DFT results

Sn4Te3Se (Cmmm), holes; HSE06+SOC; absolute Seebeck coefficient S(T = 600 K) at doping level N = 1e+18 cm⁻³: 13 μV K⁻¹; absolute Seebeck coefficient S(T = 600 K) at doping level N = 1e+19 cm⁻³: 68 μV K⁻¹; absolute Seebeck coefficient S(T = 600 K) at doping level N = 1e+20 cm⁻³: 132 μV K⁻¹
monoclinic YAgSn$_2$Se$_4$ (P2/m), CB electrons; r2SCAN+SOC (remark: The undoped crystal's own electrons and holes change the coefficient by 10 μV/K or more up to 10¹⁸ per cm³ at 600 K and up to 10¹⁹ at 900 K, and the second set's often at heavier doping and lower temperature too. Those values, of which some even have their sign reversed, hang on the gap, and on giving electrons and holes the same relaxation time. r2SCAN usually makes a gap too narrow. HSE06 gives these bands a gap of 0.90 eV); absolute Seebeck coefficient S(T = 600 K) at doping level N = 1e+18 cm⁻³: -583 μV K⁻¹; absolute Seebeck coefficient S(T = 600 K) at doping level N = 1e+19 cm⁻³: -446 μV K⁻¹; absolute Seebeck coefficient S(T = 600 K) at doping level N = 1e+20 cm⁻³: -260 μV K⁻¹; absolute Seebeck coefficient S(T = 600 K) at doping level N = 1e+21 cm⁻³: -99 μV K⁻¹
orthorhombic BaLaAuTe$_2$Se (Cmcm), p-type transport; HSE06+SOC; absolute Seebeck coefficient S(T = 600 K) at doping level N = 1e+18 cm⁻³: 513 μV K⁻¹; absolute Seebeck coefficient S(T = 600 K) at doping level N = 1e+19 cm⁻³: 320 μV K⁻¹; absolute Seebeck coefficient S(T = 600 K) at doping level N = 1e+20 cm⁻³: 161 μV K⁻¹; absolute Seebeck coefficient S(T = 600 K) at doping level N = 1e+21 cm⁻³: 58 μV K⁻¹
Tb2SnS5 (Pbam), holes; HSE; absolute Seebeck coefficient S(T = 600 K) at doping level N = 1e+18 cm⁻³: 660 μV K⁻¹; absolute Seebeck coefficient S(T = 600 K) at doping level N = 1e+19 cm⁻³: 463 μV K⁻¹; absolute Seebeck coefficient S(T = 600 K) at doping level N = 1e+20 cm⁻³: 272 μV K⁻¹; absolute Seebeck coefficient S(T = 600 K) at doping level N = 1e+21 cm⁻³: 117 μV K⁻¹
NaNbO2F2 (P21/c), holes; r2SCAN+SOC (remark: The holes are so heavy that they may hop rather than move in bands, which the calculation assumes); absolute Seebeck coefficient S(T = 600 K) at doping level N = 1e+18 cm⁻³: 824 μV K⁻¹; absolute Seebeck coefficient S(T = 600 K) at doping level N = 1e+19 cm⁻³: 626 μV K⁻¹; absolute Seebeck coefficient S(T = 600 K) at doping level N = 1e+20 cm⁻³: 427 μV K⁻¹; absolute Seebeck coefficient S(T = 600 K) at doping level N = 1e+21 cm⁻³: 226 μV K⁻¹
orthorhombic CuSi$_2$P$_3$ (Imm2), p-type transport; HSE06+SOC; absolute Seebeck coefficient S(T = 600 K) at doping level N = 1e+18 cm⁻³: -6 μV K⁻¹; absolute Seebeck coefficient S(T = 600 K) at doping level N = 1e+19 cm⁻³: 239 μV K⁻¹; absolute Seebeck coefficient S(T = 600 K) at doping level N = 1e+20 cm⁻³: 186 μV K⁻¹; absolute Seebeck coefficient S(T = 600 K) at doping level N = 1e+21 cm⁻³: 40 μV K⁻¹
CsCl-type RhGa, p-type transport; r2SCAN+SOC (remark: The undoped crystal's own electrons and holes change the coefficient by 10 μV/K or more up to 10²¹ per cm³ at 300 K, up to 10²¹ at 600 K and up to 10²¹ at 900 K, and the second set's often at heavier doping and lower temperature too. Those values, of which some even have their sign reversed, hang on the overlap, and on giving electrons and holes the same relaxation time. HSE06 gives these bands no gap); absolute Seebeck coefficient S(T = 600 K) at doping level N = 1e+18 cm⁻³: -9 μV K⁻¹; absolute Seebeck coefficient S(T = 600 K) at doping level N = 1e+19 cm⁻³: -9 μV K⁻¹; absolute Seebeck coefficient S(T = 600 K) at doping level N = 1e+20 cm⁻³: -9 μV K⁻¹; absolute Seebeck coefficient S(T = 600 K) at doping level N = 1e+21 cm⁻³: -8 μV K⁻¹
monoclinic In$_2$Sn$_3$S$_7$ (P2$_1$/m), CB electrons; r2SCAN+SOC (remark: The undoped crystal's own electrons and holes change the coefficient by 10 μV/K or more up to 10¹⁸ per cm³ at 600 K and up to 10¹⁹ at 900 K, and the second set's often at heavier doping and lower temperature too. Those values hang on the gap, and on giving electrons and holes the same relaxation time. r2SCAN usually makes a gap too narrow. HSE06 gives these bands a gap of 1.02 eV); absolute Seebeck coefficient S(T = 600 K) at doping level N = 1e+18 cm⁻³: -596 μV K⁻¹; absolute Seebeck coefficient S(T = 600 K) at doping level N = 1e+19 cm⁻³: -435 μV K⁻¹; absolute Seebeck coefficient S(T = 600 K) at doping level N = 1e+20 cm⁻³: -242 μV K⁻¹; absolute Seebeck coefficient S(T = 600 K) at doping level N = 1e+21 cm⁻³: -77 μV K⁻¹
tetragonal ThRh$_2$B$_2$C (I4/mmm), p-type transport; r2SCAN+SOC (remark: The undoped crystal's own electrons and holes change the coefficient by 10 μV/K or more up to 10²¹ per cm³ at 300 K, up to 10²¹ at 600 K and up to 10²¹ at 900 K, and the second set's often at heavier doping and lower temperature too. Those values, of which some even have their sign reversed, hang on the overlap, and on giving electrons and holes the same relaxation time. r2SCAN can close a real gap); absolute Seebeck coefficient S(T = 600 K) at doping level N = 1e+18 cm⁻³: -1 μV K⁻¹; absolute Seebeck coefficient S(T = 600 K) at doping level N = 1e+19 cm⁻³: -1 μV K⁻¹; absolute Seebeck coefficient S(T = 600 K) at doping level N = 1e+20 cm⁻³: -1 μV K⁻¹; absolute Seebeck coefficient S(T = 600 K) at doping level N = 1e+21 cm⁻³: -1 μV K⁻¹
rhombohedral Ba$_2$NF (R$\bar{3}$m), CB electrons; HSE06+SOC; absolute Seebeck coefficient S(T = 600 K) at doping level N = 1e+18 cm⁻³: -614 μV K⁻¹; absolute Seebeck coefficient S(T = 600 K) at doping level N = 1e+19 cm⁻³: -416 μV K⁻¹; absolute Seebeck coefficient S(T = 600 K) at doping level N = 1e+20 cm⁻³: -224 μV K⁻¹; absolute Seebeck coefficient S(T = 600 K) at doping level N = 1e+21 cm⁻³: -76 μV K⁻¹
In2AsP (P-4m2), electrons; HSE06+SOC; absolute Seebeck coefficient S(T = 600 K) at doping level N = 1e+18 cm⁻³: -229 μV K⁻¹; absolute Seebeck coefficient S(T = 600 K) at doping level N = 1e+19 cm⁻³: -86 μV K⁻¹
cubic BaSrAuP (F$\bar{4}$3m), p-type transport; HSE06+SOC; absolute Seebeck coefficient S(T = 600 K) at doping level N = 1e+18 cm⁻³: 641 μV K⁻¹; absolute Seebeck coefficient S(T = 600 K) at doping level N = 1e+19 cm⁻³: 444 μV K⁻¹; absolute Seebeck coefficient S(T = 600 K) at doping level N = 1e+20 cm⁻³: 256 μV K⁻¹; absolute Seebeck coefficient S(T = 600 K) at doping level N = 1e+21 cm⁻³: 117 μV K⁻¹
La3NbO7 (Pnma), electrons; r2SCAN+SOC; absolute Seebeck coefficient S(T = 600 K) at doping level N = 1e+18 cm⁻³: -723 μV K⁻¹; absolute Seebeck coefficient S(T = 600 K) at doping level N = 1e+19 cm⁻³: -525 μV K⁻¹; absolute Seebeck coefficient S(T = 600 K) at doping level N = 1e+20 cm⁻³: -327 μV K⁻¹; absolute Seebeck coefficient S(T = 600 K) at doping level N = 1e+21 cm⁻³: -134 μV K⁻¹
monoclinic RhSbP (P2$_1$/c), p-type transport; r2SCAN+SOC (remark: The undoped crystal's own electrons and holes change the coefficient by 10 μV/K or more up to 10¹⁸ per cm³ at 600 K and up to 10¹⁹ at 900 K, and the second set's often at heavier doping and lower temperature too. Those values hang on the gap, and on giving electrons and holes the same relaxation time. r2SCAN usually makes a gap too narrow. HSE06 gives these bands a gap of 0.71 eV); absolute Seebeck coefficient S(T = 600 K) at doping level N = 1e+18 cm⁻³: 383 μV K⁻¹; absolute Seebeck coefficient S(T = 600 K) at doping level N = 1e+19 cm⁻³: 420 μV K⁻¹; absolute Seebeck coefficient S(T = 600 K) at doping level N = 1e+20 cm⁻³: 244 μV K⁻¹; absolute Seebeck coefficient S(T = 600 K) at doping level N = 1e+21 cm⁻³: 95 μV K⁻¹
triclinic BaAu$_2$SnSe$_3$S (P1), CB electrons; HSE06+SOC; absolute Seebeck coefficient S(T = 600 K) at doping level N = 1e+18 cm⁻³: -527 μV K⁻¹; absolute Seebeck coefficient S(T = 600 K) at doping level N = 1e+19 cm⁻³: -335 μV K⁻¹; absolute Seebeck coefficient S(T = 600 K) at doping level N = 1e+20 cm⁻³: -179 μV K⁻¹; absolute Seebeck coefficient S(T = 600 K) at doping level N = 1e+21 cm⁻³: -82 μV K⁻¹
orthorhombic barium calcium magnesium antimonide (BaCaMgSb2) (Cmc2_1), conduction electrons; HSE06+SOC; absolute Seebeck coefficient S(T = 600 K) at doping level N = 1e+18 cm⁻³: -464 μV K⁻¹; absolute Seebeck coefficient S(T = 600 K) at doping level N = 1e+19 cm⁻³: -271 μV K⁻¹; absolute Seebeck coefficient S(T = 600 K) at doping level N = 1e+20 cm⁻³: -108 μV K⁻¹
rhombohedral CuTaF$_6$ (R$\bar{3}$), p-type transport; HSE06+SOC (remark: The holes are so heavy that they may hop rather than move in bands, which the calculation assumes); absolute Seebeck coefficient S(T = 600 K) at doping level N = 1e+18 cm⁻³: 896 μV K⁻¹; absolute Seebeck coefficient S(T = 600 K) at doping level N = 1e+19 cm⁻³: 697 μV K⁻¹; absolute Seebeck coefficient S(T = 600 K) at doping level N = 1e+20 cm⁻³: 498 μV K⁻¹; absolute Seebeck coefficient S(T = 600 K) at doping level N = 1e+21 cm⁻³: 299 μV K⁻¹
HfSn(PO4)2 (C2/m), holes; HSE06+SOC; absolute Seebeck coefficient S(T = 600 K) at doping level N = 1e+18 cm⁻³: 722 μV K⁻¹; absolute Seebeck coefficient S(T = 600 K) at doping level N = 1e+19 cm⁻³: 524 μV K⁻¹; absolute Seebeck coefficient S(T = 600 K) at doping level N = 1e+20 cm⁻³: 328 μV K⁻¹; absolute Seebeck coefficient S(T = 600 K) at doping level N = 1e+21 cm⁻³: 144 μV K⁻¹
rhombohedral CdIn$_4$Sb$_4$Se (R3m), CB electrons; r2SCAN+SOC (remark: The undoped crystal's own electrons and holes change the coefficient by 10 μV/K or more up to 10¹⁸ per cm³ at 300 K, up to 10¹⁸ at 600 K and up to 10¹⁹ at 900 K, and the second set's often at heavier doping and lower temperature too. Those values hang on the gap, and on giving electrons and holes the same relaxation time. r2SCAN can close a real gap. HSE06 gives these bands a gap of 0.09 eV); absolute Seebeck coefficient S(T = 600 K) at doping level N = 1e+18 cm⁻³: -63 μV K⁻¹; absolute Seebeck coefficient S(T = 600 K) at doping level N = 1e+19 cm⁻³: -84 μV K⁻¹
monoclinic sulfur trioxide (P2$_1$/c), CB electrons; HSE06+SOC; absolute Seebeck coefficient S(T = 600 K) at doping level N = 1e+18 cm⁻³: -550 μV K⁻¹; absolute Seebeck coefficient S(T = 600 K) at doping level N = 1e+19 cm⁻³: -353 μV K⁻¹; absolute Seebeck coefficient S(T = 600 K) at doping level N = 1e+20 cm⁻³: -169 μV K⁻¹; absolute Seebeck coefficient S(T = 600 K) at doping level N = 1e+21 cm⁻³: -42 μV K⁻¹
monoclinic dibarium trisilicate (P2$_1$/c), p-type transport; r2SCAN+SOC (remark: The holes are so heavy that they may hop rather than move in bands, which the calculation assumes); absolute Seebeck coefficient S(T = 600 K) at doping level N = 1e+18 cm⁻³: 795 μV K⁻¹; absolute Seebeck coefficient S(T = 600 K) at doping level N = 1e+19 cm⁻³: 597 μV K⁻¹; absolute Seebeck coefficient S(T = 600 K) at doping level N = 1e+20 cm⁻³: 398 μV K⁻¹; absolute Seebeck coefficient S(T = 600 K) at doping level N = 1e+21 cm⁻³: 203 μV K⁻¹
orthorhombic silver tetrafluoroborate (Pnma), CB electrons; r2SCAN+SOC; absolute Seebeck coefficient S(T = 600 K) at doping level N = 1e+18 cm⁻³: -522 μV K⁻¹; absolute Seebeck coefficient S(T = 600 K) at doping level N = 1e+19 cm⁻³: -325 μV K⁻¹; absolute Seebeck coefficient S(T = 600 K) at doping level N = 1e+20 cm⁻³: -145 μV K⁻¹
rhombohedral BaSrNF (R3m), CB electrons; HSE06+SOC; absolute Seebeck coefficient S(T = 600 K) at doping level N = 1e+18 cm⁻³: -534 μV K⁻¹; absolute Seebeck coefficient S(T = 600 K) at doping level N = 1e+19 cm⁻³: -344 μV K⁻¹; absolute Seebeck coefficient S(T = 600 K) at doping level N = 1e+20 cm⁻³: -201 μV K⁻¹; absolute Seebeck coefficient S(T = 600 K) at doping level N = 1e+21 cm⁻³: -98 μV K⁻¹
SrNb2O4 (Pbcm), holes; r2SCAN+SOC; absolute Seebeck coefficient S(T = 600 K) at doping level N = 1e+18 cm⁻³: 534 μV K⁻¹; absolute Seebeck coefficient S(T = 600 K) at doping level N = 1e+19 cm⁻³: 338 μV K⁻¹; absolute Seebeck coefficient S(T = 600 K) at doping level N = 1e+20 cm⁻³: 157 μV K⁻¹; absolute Seebeck coefficient S(T = 600 K) at doping level N = 1e+21 cm⁻³: 51 μV K⁻¹
triclinic SrGe$_2$O$_5$ (P$\bar{1}$), CB electrons; HSE06+SOC; absolute Seebeck coefficient S(T = 600 K) at doping level N = 1e+18 cm⁻³: -447 μV K⁻¹; absolute Seebeck coefficient S(T = 600 K) at doping level N = 1e+19 cm⁻³: -254 μV K⁻¹; absolute Seebeck coefficient S(T = 600 K) at doping level N = 1e+20 cm⁻³: -94 μV K⁻¹
tetragonal beryllium selenide (P4$_2$/mnm), p-type transport; r2SCAN+SOC; absolute Seebeck coefficient S(T = 600 K) at doping level N = 1e+18 cm⁻³: 609 μV K⁻¹; absolute Seebeck coefficient S(T = 600 K) at doping level N = 1e+19 cm⁻³: 412 μV K⁻¹; absolute Seebeck coefficient S(T = 600 K) at doping level N = 1e+20 cm⁻³: 226 μV K⁻¹; absolute Seebeck coefficient S(T = 600 K) at doping level N = 1e+21 cm⁻³: 87 μV K⁻¹
orthorhombic lithium titanyl phosphate (Pnma), CB electrons; HSE06+SOC (remark: The electrons are so heavy that they may hop rather than move in bands, which the calculation assumes); absolute Seebeck coefficient S(T = 600 K) at doping level N = 1e+18 cm⁻³: -857 μV K⁻¹; absolute Seebeck coefficient S(T = 600 K) at doping level N = 1e+19 cm⁻³: -659 μV K⁻¹; absolute Seebeck coefficient S(T = 600 K) at doping level N = 1e+20 cm⁻³: -460 μV K⁻¹; absolute Seebeck coefficient S(T = 600 K) at doping level N = 1e+21 cm⁻³: -263 μV K⁻¹
C2H5LiS (P21/c), holes; HSE06+SOC; absolute Seebeck coefficient S(T = 600 K) at doping level N = 1e+18 cm⁻³: 782 μV K⁻¹; absolute Seebeck coefficient S(T = 600 K) at doping level N = 1e+19 cm⁻³: 584 μV K⁻¹; absolute Seebeck coefficient S(T = 600 K) at doping level N = 1e+20 cm⁻³: 385 μV K⁻¹; absolute Seebeck coefficient S(T = 600 K) at doping level N = 1e+21 cm⁻³: 182 μV K⁻¹
cuspidine-type La$_4$Ga$_2$O$_9$, p-type transport; r2SCAN+SOC (remark: The holes are so heavy that they may hop rather than move in bands, which the calculation assumes); absolute Seebeck coefficient S(T = 600 K) at doping level N = 1e+18 cm⁻³: 823 μV K⁻¹; absolute Seebeck coefficient S(T = 600 K) at doping level N = 1e+19 cm⁻³: 625 μV K⁻¹; absolute Seebeck coefficient S(T = 600 K) at doping level N = 1e+20 cm⁻³: 426 μV K⁻¹; absolute Seebeck coefficient S(T = 600 K) at doping level N = 1e+21 cm⁻³: 228 μV K⁻¹
Ba6ZrO8 (Fm-3m), holes; r2SCAN+SOC; absolute Seebeck coefficient S(T = 600 K) at doping level N = 1e+18 cm⁻³: 778 μV K⁻¹; absolute Seebeck coefficient S(T = 600 K) at doping level N = 1e+19 cm⁻³: 580 μV K⁻¹; absolute Seebeck coefficient S(T = 600 K) at doping level N = 1e+20 cm⁻³: 384 μV K⁻¹; absolute Seebeck coefficient S(T = 600 K) at doping level N = 1e+21 cm⁻³: 198 μV K⁻¹
orthorhombic indium titanate (Pnma), CB electrons; HSE06+SOC; absolute Seebeck coefficient S(T = 600 K) at doping level N = 1e+18 cm⁻³: -438 μV K⁻¹; absolute Seebeck coefficient S(T = 600 K) at doping level N = 1e+19 cm⁻³: -245 μV K⁻¹; absolute Seebeck coefficient S(T = 600 K) at doping level N = 1e+20 cm⁻³: -89 μV K⁻¹
orthorhombic sodium tetrachlorogallate (P2$_1$2$_1$2$_1$), p-type transport; r2SCAN+SOC (remark: The holes are so heavy that they may hop rather than move in bands, which the calculation assumes); absolute Seebeck coefficient S(T = 600 K) at doping level N = 1e+18 cm⁻³: 810 μV K⁻¹; absolute Seebeck coefficient S(T = 600 K) at doping level N = 1e+19 cm⁻³: 611 μV K⁻¹; absolute Seebeck coefficient S(T = 600 K) at doping level N = 1e+20 cm⁻³: 413 μV K⁻¹; absolute Seebeck coefficient S(T = 600 K) at doping level N = 1e+21 cm⁻³: 218 μV K⁻¹